First-principles data

r2SCAN gives Zn3Mg2S4Se (space group Imm2, No. 44) a formation energy of -1.2 eV/atom. HSE06 gives Nb2AgPS10 (space group C2/c, No. 15) a theoretical layer band gap of 2.26 eV. r2SCAN shifted to the HSE06 gap gives PuCdF5 (space group C2/c, No. 15) a refractive index at 589 nm (along b) of 1.51, a refractive index at 589 nm (at 3° from c) of 1.52 and a refractive index at 589 nm (nearly perpendicular to the bc plane) of 1.53. r2SCAN+rVV10 gives In5AgTe4Se4 (space group P-42m, No. 111) a bulk over shear modulus of 2.18, a longitudinal sound speed of 2.98 km/s, a transverse sound speed of 1.59 km/s, a mean sound speed of 1.78 km/s, a Debye temperature of 167 K and a minimum lattice thermal conductivity of 0.34 W/(m K). r2SCAN gives BaCuSi2P3 (space group P21/m) an electron effective mass of 0.40 m_e. r2SCAN + spin-orbit coupling gives p-type conduction in AlGaO3 (space group R32, No. 155) a Seebeck coefficient at 600 K (doping 1e+18 per cm³) of 834 μV/K, a Seebeck coefficient at 600 K (doping 1e+19 per cm³) of 636 μV/K, a Seebeck coefficient at 600 K (doping 1e+20 per cm³) of 438 μV/K and a Seebeck coefficient at 600 K (doping 1e+21 per cm³) of 245 μV/K. HSE06 gives a configurationally random alloy of V0.75Ta1.25O5 (space group C2/c, No. 15) a theoretical band gap of 3.2 eV. r2SCAN+rVV10 gives USr2Cs3Se6 (space group C2/m, No. 12) (calculated at 300 K) a lattice thermal conductivity of 1.3 W/(m K), an isotopically pure lattice thermal conductivity of 1.3 W/(m K), a lattice thermal conductivity in 100 nm grains of 1.0 W/(m K), a lattice thermal diffusivity of 1.2 mm²/s, an isochoric heat capacity of 1.16 MJ/(m³ K) and a heat capacity weighted anharmonic linewidth percent of frequency of 1.7. PBEsol+DMFT gives Au5Co (space group Cmmm, No. 65) (in the unit cell of CoPt5) a theoretical band gap of 0.0 eV. r2SCAN predicts that CuMg3Si2 (space group Pnma, No. 62) has an interband ε2 (3 eV) of 15 and an interband ε2 (5 eV) of 6.2. r2SCAN gives V5W5Mo2 (space group C2/m) a colour CIELAB (L*) of 80, a colour CIELAB (a*) of 1, a colour CIELAB (b*) of 1 and a colour CIELAB (C*) of 1. HSE06 + spin-orbit coupling predicts that Mo3Te2S4 (space group P3m1, No. 156) has a undoped conductivity over relaxation time (300 K) of 31 ×10¹⁸ per Ω m s, a undoped conductivity over relaxation time (600 K) of 31 ×10¹⁸ per Ω m s and a undoped conductivity over relaxation time (900 K) of 33 ×10¹⁸ per Ω m s.